Calculated properties

compound & space group & system & theory & result \\
\hline
TaGa$_{3}$ & Imm2 & - & r2SCAN & energy above the convex hull 102 meV atom⁻¹; cohesion energy 4.22 eV per atom; density of states at the Fermi energy 0.40 per eV per atom; bare Sommerfeld coefficient 3.76 mJ/(mol K²); density 9.99 g/cm³; spin-orbit-corrected formation energy per atom -0.105 eV per atom \\
TiCoB & Cmcm & - & PBEsol, quasi-harmonic to first order, at constant pressure, with the electrons' part, if any & isobaric heat capacity C$_{p}$ at 300 K (PBEsol) 59.4 J/(mol K) \\
TaNi7 & Fm-3m & -3% uniaxial strain along [110] & PBEsol+DMFT & electronic heat capacity coefficient 41.704 mJ/(mol K²) \\
HfPt$_{4}$Zn$_{2}$In & P4/mmm & - & r2SCAN & energy above the convex hull 84 meV atom⁻¹; cohesion energy 5.05 eV per atom; density of states at the Fermi energy 0.26 per eV per atom; bare Sommerfeld coefficient 4.80 mJ/(mol K²); density 15.5 g/cm³; spin-orbit-corrected formation energy per atom -0.711 eV per atom \\
beta1-NdMg$_{3}$ & - & - & r2SCAN+rVV10, harmonic & upper edge divided by lower edge of the lowest-frequency gap in the r2SCAN phonon spectrum (set to 1 without a gap) 1.62; r2SCAN-calculated energy of zero-point motion 31.0 meV atom⁻¹; r2SCAN vibrational entropy at 298 K 135.2 J/(mol K) \\
titanium monosulfide (TiS) & P6$_{3}$/mmc & applied [11$\bar{2}$0]–[1$\bar{1}$00] shear of +4.5% & PBEsol+DMFT & electronic heat capacity coefficient 3.384 mJ/(mol K²) \\
ScRh3Sb2 & C2/m & - & r2SCAN & energy above the convex hull 122 meV atom⁻¹; cohesion energy 4.89 eV per atom; density of states at the Fermi energy 0.46 per eV per atom; bare Sommerfeld coefficient 6.54 mJ/(mol K²); density 9.00 g/cm³; spin-orbit-corrected formation energy per atom -0.641 eV per atom \\
LuNi$_{5}$ & P6/mmm & under uniaxial strain of +1% in the [0001] direction & PBEsol+DMFT & electronic heat capacity coefficient 39.414 mJ/(mol K²) \\
CaMg$_{2}$Ga$_{10}$ & Fmmm & - & r2SCAN & energy above the convex hull 166 meV atom⁻¹; cohesion energy 2.68 eV per atom; density of states at the Fermi energy 0.37 per eV per atom; bare Sommerfeld coefficient 11.3 mJ/(mol K²); density 5.17 g/cm³ \\
SrPdPb3 & I4mm & - & PBEsol+DMFT & electronic heat capacity coefficient 4.190 mJ/(mol K²) \\
Cu$_{4}$CoAl$_{5}$ & P4/mmm & lattice parameters set to Ir$_{4}$CoAl$_{5}$ values & PBEsol+DMFT & electronic heat capacity coefficient 10.69 mJ/(mol K²) \\
Ba2AuGaP & P21/m & - & r2SCAN+rVV10 & energy above the convex hull 57 meV atom⁻¹; cohesion energy 3.87 eV per atom; density of states at the Fermi energy 0.40 per eV per atom; bare Sommerfeld coefficient 4.65 mJ/(mol K²); density 6.35 g/cm³; spin-orbit-corrected formation energy per atom -0.905 eV per atom \\
WCrP$_{2}$ & Imm2 & - & r2SCAN & energy above the convex hull 91 meV atom⁻¹; cohesion energy 4.98 eV per atom; density of states at the Fermi energy 0.30 per eV per atom; bare Sommerfeld coefficient 2.80 mJ/(mol K²); density 8.95 g/cm³; spin-orbit-corrected formation energy per atom -0.408 eV per atom \\
delta′-dititanium nitride (Ti2N) & I4$_{1}$/amd & biaxial ε$_{∥}$ = +2%, (001) plane & PBEsol+DMFT & electronic heat capacity coefficient 4.380 mJ/(mol K²) \\
Ba$_{3}$Al$_{2}$S$_{6}$ & C2/c & - & r2SCAN+rVV10 & 50 K vibrational entropy 48 J/(mol K); 100 K vibrational entropy 130 J/(mol K); 200 K vibrational entropy 263 J/(mol K); 298 K vibrational entropy 356 J/(mol K); 600 K vibrational entropy 538 J/(mol K); 1000 K vibrational entropy 675 J/(mol K) \\
HfTa2Nb3 & P4/mmm & - & r2SCAN & energy above the convex hull 52 meV atom⁻¹; cohesion energy 6.88 eV per atom; density of states at the Fermi energy 1.60 per eV per atom; bare Sommerfeld coefficient 22.56 mJ/(mol K²); density 12.13 g/cm³; spin-orbit-corrected formation energy per atom 0.042 eV per atom \\